Crystal; Space group; Method; Result
PtGe; P2₁3, no. 198; GGA-PBEsol; unit cell volume (8 atoms) 129.3 Å³
Bi₂TeS₂; R3m, no. 160; r2SCAN+rVV10; unit cell volume (hexagonal axes, 15 atoms) 432.0 Å³
NaTaAs₂; I4̄2d, no. 122; PET-MAD-S 1.6 (machine-learned potential); "unit cell volume 470.6 Å³; number of atoms in the cell 16; volume per atom 29.41 Å³"
In₇N₂P₄As; R3m, no. 160; GFN1-xTB (tight binding); unit cell volume (hexagonal axes, Z = 3) 1010 Å³
Ga2O2(SeO3); P1; r2SCAN+rVV10; "unit cell volume 201.0 Å³; number of atoms in the cell 16"
BiSb3Te6; Pm; r2SCAN+D3(BJ); unit cell volume (10 atoms) 333.6 Å³
CaMgTe2; R-3m; PET-OMAD-S (machine-learned potential); "unit cell volume (hexagonal axes) 339.6 Å³; number of formula units Z 3; volume per atom 28.30 Å³"
Ag₂IrNiCu₂Al₂; P4̄m2, no. 115; PET-OMat-S (machine-learned potential); "unit cell volume 112.4 Å³; number of formula units Z 1"
Sr3Ta2O8; C2/c; HSE06; "unit cell volume 796.1 Å³; number of atoms in the cell 52"
KFePdF6; Imma; r2SCAN+U; "unit cell volume (Z = 4) 577.8 Å³; volume per atom 16.05 Å³"
Ru₃OsTe₄Se₄; C2/m, no. 12; MACE-MPA-0 (machine-learned potential); unit cell volume (24 atoms) 513.6 Å³
NaCsGeBr₆; F4̄3m, no. 216; PBEsol+D3; "unit cell volume 1245 Å³; number of atoms in the cell 36"
MgPb₄SSe₄; I4mm, no. 107; MACE-MPA-0 (machine-learned potential); "unit cell volume 564.0 Å³; number of atoms in the cell 20; volume per atom 28.20 Å³"
Y₈ZnIn₃; P6₃mc, no. 186; r²SCAN; unit cell volume (24 atoms) 670.8 Å³
bcc Sb; -; SCAN; unit cell volume (2 atoms) 52.35 Å³
KCuSe; P6₃/mmc, no. 194; HSE06; unit cell volume (6 atoms) 147.9 Å³
Rb2SbSeCl5; I4mm; GGA-PBEsol; "unit cell volume 530.0 Å³; number of atoms in the cell 18"
RuNbO4; Cmmm; PET-OMat-S (machine-learned potential); "unit cell volume 138.5 Å³; number of atoms in the cell 12"
Cd₃SeTe₂; C2/m, no. 12; GGA-PBEsol; "unit cell volume (Z = 4) 611.7 Å³; volume per atom 25.49 Å³"
ordered Ge₀.₅Si₀.₅O₂; C222₁, no. 20; r²SCAN; "unit cell volume 343.8 Å³; number of atoms in the cell 24"
W₃TeS₅; Pnma, no. 62; r²SCAN; "unit cell volume 752.8 Å³; number of atoms in the cell 36"
Fe₂Co₂Ni₃Pt; I4mm, no. 107; GGA-PBEsol; "unit cell volume 180.2 Å³; number of atoms in the cell 16"
PbZn₃Se₃Te; P3m1, no. 156; r²SCAN; "unit cell volume 217.6 Å³; number of atoms in the cell 8"
VMoN₂; P6₃/mmc, no. 194; PET-OMat-S (machine-learned potential); "unit cell volume 74.60 Å³; number of formula units Z 2"